Computed values

At the PBEsol, harmonic level, rhombohedral perovskite AlBiO₃ (element: Bi) shows a ratio of the lowest phonon gap's upper edge to its lower (1 if there is no gap) by PBEsol of 1.09, a zero-point energy by PBEsol of 64.9 meV per atom, a vibrational entropy at 298 K by PBEsol of 102.0 J/(mol K), a mean frequency of Bi's vibrations by PBEsol of 98 cm⁻¹, a mean force constant of Bi by PBEsol of 176 N/m and a root-mean-square displacement of Bi along one axis at 0 K by PBEsol of 0.0316 Å.

According to PBEsol, harmonic, Si3O4NCl (Cm) has a ratio of the lowest phonon gap's upper edge to its lower (1 if there is no gap) by PBEsol of 1.1, a zero-point energy by PBEsol of 95.8 meV per atom and a vibrational entropy at 298 K by PBEsol of 138.6 J/(mol K).

According to PBEsol, harmonic, CuNaS (P6₃/mmc) has a ratio of the lowest phonon gap's upper edge to its lower (1 if there is no gap) by PBEsol of 1.16, a zero-point energy by PBEsol of 32.3 meV per atom, a vibrational entropy at 298 K by PBEsol of 99.9 J/(mol K) and a harmonic heat capacity at 298 K by PBEsol of 69.9 J/(mol K).

According to PBEsol, harmonic, Be₂KBr₃Cl₂ (C2) has a ratio of the lowest phonon gap's upper edge to its lower (1 if there is no gap) by PBEsol of 1.11, a zero-point energy by PBEsol of 39.5 meV per atom, a vibrational entropy at 298 K by PBEsol of 294.4 J/(mol K) and a harmonic heat capacity at 298 K by PBEsol of 175.2 J/(mol K).

According to PBEsol, harmonic, AgPd₆Gd (Fm3̄m) has a ratio of the lowest phonon gap's upper edge to its lower (1 if there is no gap) by PBEsol of 1, a zero-point energy by PBEsol of 23.5 meV per atom and a vibrational entropy at 298 K by PBEsol of 313.6 J/(mol K).

At the PBEsol, harmonic level, Os₂LuSi₂ (I4/mmm) shows a ratio of the lowest phonon gap's upper edge to its lower (1 if there is no gap) by PBEsol of 1.92, a zero-point energy by PBEsol of 41.9 meV per atom, a vibrational entropy at 298 K by PBEsol of 150.5 J/(mol K) and a harmonic heat capacity at 298 K by PBEsol of 110.0 J/(mol K).

According to PBEsol, harmonic, MnTiLiH₆ (F4̄3m) has a ratio of the lowest phonon gap's upper edge to its lower (1 if there is no gap) by PBEsol of 1.11, a zero-point energy by PBEsol of 153.9 meV per atom, a vibrational entropy at 298 K by PBEsol of 76.5 J/(mol K) and a harmonic heat capacity at 298 K by PBEsol of 103.5 J/(mol K).

According to PBEsol, harmonic, Au₂PdHf (Pmmn) (element: Au) has a ratio of the lowest phonon gap's upper edge to its lower (1 if there is no gap) by PBEsol of 1, a zero-point energy by PBEsol of 21.1 meV per atom, a vibrational entropy at 298 K by PBEsol of 166.4 J/(mol K), a mean frequency of Au's vibrations by PBEsol of 104 cm⁻¹, a mean force constant of Au by PBEsol of 139 N/m and a root-mean-square displacement of Au along one axis at 0 K by PBEsol of 0.0305 Å.

At the PBEsol, harmonic level, AlMnMgH₆ (F4̄3m) shows a ratio of the lowest phonon gap's upper edge to its lower (1 if there is no gap) by PBEsol of 1.09, a zero-point energy by PBEsol of 150.0 meV per atom, a vibrational entropy at 298 K by PBEsol of 95.4 J/(mol K) and a harmonic heat capacity at 298 K by PBEsol of 110.7 J/(mol K).

According to PBEsol, harmonic, Zr2SnB2 (P-6m2) has a ratio of the lowest phonon gap's upper edge to its lower (1 if there is no gap) by PBEsol of 1.76, a zero-point energy by PBEsol of 63.1 meV per atom and a vibrational entropy at 298 K by PBEsol of 107.0 J/(mol K).

At the PBEsol, harmonic level, OsRuB₂ (Imm2) (element: Ru) shows a ratio of the lowest phonon gap's upper edge to its lower (1 if there is no gap) by PBEsol of 1.61, a zero-point energy by PBEsol of 73.2 meV per atom, a vibrational entropy at 298 K by PBEsol of 67.2 J/(mol K), a mean frequency of Ru's vibrations by PBEsol of 244 cm⁻¹, a mean force constant of Ru by PBEsol of 390 N/m and a root-mean-square displacement of Ru along one axis at 0 K by PBEsol of 0.0275 Å.

According to PBEsol, harmonic, antiperovskite BiCa₃N (element: N, at: R) has a ratio of the lowest phonon gap's upper edge to its lower (1 if there is no gap) by PBEsol of 1, a zero-point energy by PBEsol of 36.0 meV per atom, a vibrational entropy at 298 K by PBEsol of 159.5 J/(mol K), a lowest phonon at R (negative if imaginary) by PBEsol of 74 cm⁻¹, a mean frequency of N's vibrations by PBEsol of 355 cm⁻¹ and a mean force constant of N by PBEsol of 107 N/m.

According to PBEsol, harmonic, Li2NiRu3Si2 (P-4m2) has a ratio of the lowest phonon gap's upper edge to its lower (1 if there is no gap) by PBEsol of 1.34, a zero-point energy by PBEsol of 53.3 meV per atom, a vibrational entropy at 298 K by PBEsol of 184.0 J/(mol K) and a harmonic heat capacity at 298 K by PBEsol of 166.4 J/(mol K).

According to PBEsol, harmonic, BiGaO3 (Cm) has a ratio of the lowest phonon gap's upper edge to its lower (1 if there is no gap) by PBEsol of 1, a zero-point energy by PBEsol of 57.1 meV per atom and a vibrational entropy at 298 K by PBEsol of 122.0 J/(mol K).

According to PBEsol, harmonic, ThZnN₂ (R3̄m) has a ratio of the lowest phonon gap's upper edge to its lower (1 if there is no gap) by PBEsol of 1.12, a zero-point energy by PBEsol of 55.3 meV per atom, a vibrational entropy at 298 K by PBEsol of 105.2 J/(mol K) and a harmonic heat capacity at 298 K by PBEsol of 81.2 J/(mol K).

According to PBEsol, harmonic, BeIr₂Ge₂ (P3̄m1) (element: Ge) has a ratio of the lowest phonon gap's upper edge to its lower (1 if there is no gap) by PBEsol of 1.71, a zero-point energy by PBEsol of 33.9 meV per atom, a vibrational entropy at 298 K by PBEsol of 168.5 J/(mol K), a mean frequency of Ge's vibrations by PBEsol of 187 cm⁻¹, a mean force constant of Ge by PBEsol of 162 N/m and a root-mean-square displacement of Ge along one axis at 0 K by PBEsol of 0.0383 Å.

According to PBEsol, harmonic, ThNa₂TeO₆ (P2₁) (element: Th) has a ratio of the lowest phonon gap's upper edge to its lower (1 if there is no gap) by PBEsol of 1.03, a zero-point energy by PBEsol of 59.1 meV per atom, a vibrational entropy at 298 K by PBEsol of 224 J/(mol K), a harmonic heat capacity at 298 K by PBEsol of 200 J/(mol K), a mean frequency of Th's vibrations by PBEsol of 120 cm⁻¹ and a root-mean-square displacement of Th along one axis at 298 K by PBEsol of 0.073 Å.

At the PBEsol, harmonic level, Cd₂RaAs₂ (I4/mmm) shows a ratio of the lowest phonon gap's upper edge to its lower (1 if there is no gap) by PBEsol of 1, a zero-point energy by PBEsol of 18.2 meV per atom and a vibrational entropy at 298 K by PBEsol of 236.0 J/(mol K).

According to PBEsol, harmonic, Lu₃O₄Cl (Cm) has a ratio of the lowest phonon gap's upper edge to its lower (1 if there is no gap) by PBEsol of 1.16, a zero-point energy by PBEsol of 52.8 meV per atom, a vibrational entropy at 298 K by PBEsol of 196.8 J/(mol K) and a harmonic heat capacity at 298 K by PBEsol of 166.4 J/(mol K).

According to PBEsol, harmonic, BiTh (Fm3̄m) has a ratio of the lowest phonon gap's upper edge to its lower (1 if there is no gap) by PBEsol of 1.15, a zero-point energy by PBEsol of 15.9 meV per atom and a vibrational entropy at 298 K by PBEsol of 100.6 J/(mol K).

According to PBEsol, harmonic, Li₄NaF₅ (I4/m) has a ratio of the lowest phonon gap's upper edge to its lower (1 if there is no gap) by PBEsol of 1, a zero-point energy by PBEsol of 52.6 meV per atom, a vibrational entropy at 298 K by PBEsol of 216 J/(mol K) and a harmonic heat capacity at 298 K by PBEsol of 211 J/(mol K).

According to PBEsol, harmonic, CuYSi (P6₃/mmc) has a ratio of the lowest phonon gap's upper edge to its lower (1 if there is no gap) by PBEsol of 1.36, a zero-point energy by PBEsol of 34.7 meV per atom and a vibrational entropy at 298 K by PBEsol of 94.2 J/(mol K).

According to PBEsol, harmonic, PaTlO₄ (R3̄m) has a ratio of the lowest phonon gap's upper edge to its lower (1 if there is no gap) by PBEsol of 1, a zero-point energy by PBEsol of 52.3 meV per atom and a vibrational entropy at 298 K by PBEsol of 151.8 J/(mol K).

According to PBEsol, harmonic, ZnRh (Pm3̄m) (element: Zn) has a ratio of the lowest phonon gap's upper edge to its lower (1 if there is no gap) by PBEsol of 1, a zero-point energy by PBEsol of 31.8 meV per atom, a vibrational entropy at 298 K by PBEsol of 64.8 J/(mol K), a harmonic heat capacity at 298 K by PBEsol of 46.8 J/(mol K), a mean frequency of Zn's vibrations by PBEsol of 190 cm⁻¹ and a root-mean-square displacement of Zn along one axis at 298 K by PBEsol of 0.076 Å.

At the PBEsol, harmonic level, MgRh2Al (Fm-3m) shows a ratio of the lowest phonon gap's upper edge to its lower (1 if there is no gap) by PBEsol of 1.37, a zero-point energy by PBEsol of 42.8 meV per atom and a vibrational entropy at 298 K by PBEsol of 103.6 J/(mol K).

At the PBEsol, harmonic level, Cs2AgTeCl (P-6m2) (element: Ag) shows a ratio of the lowest phonon gap's upper edge to its lower (1 if there is no gap) by PBEsol of 1, a zero-point energy by PBEsol of 14.2 meV per atom, a vibrational entropy at 298 K by PBEsol of 264.5 J/(mol K), a harmonic heat capacity at 298 K by PBEsol of 123.0 J/(mol K), a mean frequency of Ag's vibrations by PBEsol of 84 cm⁻¹ and a root-mean-square displacement of Ag along one axis at 298 K by PBEsol of 0.143 Å.

At the PBEsol, harmonic level, perovskite sodium antimonate (NaSbO3) (Pnma) shows a ratio of the lowest phonon gap's upper edge to its lower (1 if there is no gap) by PBEsol of 1.17, a zero-point energy by PBEsol of 62.5 meV per atom, a vibrational entropy at 298 K by PBEsol of 100.0 J/(mol K) and a harmonic heat capacity at 298 K by PBEsol of 98.5 J/(mol K).

At the PBEsol, harmonic level, Zn₂CuKS₃ (P4₂/mmc) (element: K) shows a ratio of the lowest phonon gap's upper edge to its lower (1 if there is no gap) by PBEsol of 1, a zero-point energy by PBEsol of 31.7 meV per atom, a vibrational entropy at 298 K by PBEsol of 255.5 J/(mol K), a mean frequency of K's vibrations by PBEsol of 59 cm⁻¹ and a mean force constant of K by PBEsol of 9 N/m.

At the PBEsol, harmonic level, NaBi (P4/mmm) shows a ratio of the lowest phonon gap's upper edge to its lower (1 if there is no gap) by PBEsol of 1.24, a zero-point energy by PBEsol of 17.5 meV per atom and a vibrational entropy at 298 K by PBEsol of 97.0 J/(mol K). In the lab, it shows a standard entropy of 109.6 J/(mol K) (298 K).

According to PBEsol, harmonic, CuCsS (Cmcm) (element: Cu) has a ratio of the lowest phonon gap's upper edge to its lower (1 if there is no gap) by PBEsol of 1.4, a zero-point energy by PBEsol of 25.6 meV per atom, a vibrational entropy at 298 K by PBEsol of 134.4 J/(mol K), a harmonic heat capacity at 298 K by PBEsol of 70.5 J/(mol K), a mean frequency of Cu's vibrations by PBEsol of 148 cm⁻¹ and a root-mean-square displacement of Cu along one axis at 298 K by PBEsol of 0.154 Å.

At the PBEsol, harmonic level, Lu2SnC (P63/mmc) (element: Sn) shows a ratio of the lowest phonon gap's upper edge to its lower (1 if there is no gap) by PBEsol of 1.99, a zero-point energy by PBEsol of 35.4 meV per atom, a vibrational entropy at 298 K by PBEsol of 144.8 J/(mol K), a mean frequency of Sn's vibrations by PBEsol of 77 cm⁻¹, a mean force constant of Sn by PBEsol of 54 N/m and a root-mean-square displacement of Sn along one axis at 0 K by PBEsol of 0.0492 Å.

According to PBEsol, harmonic, Li₂KBN₂ (I4/mmm) has a ratio of the lowest phonon gap's upper edge to its lower (1 if there is no gap) by PBEsol of 1.13, a zero-point energy by PBEsol of 80.9 meV per atom and a vibrational entropy at 298 K by PBEsol of 111.0 J/(mol K).